Computed values

W₃ReC₄ (P6̄m2); r²SCAN; first-step nickel uptake by weight of starting material 2.5 %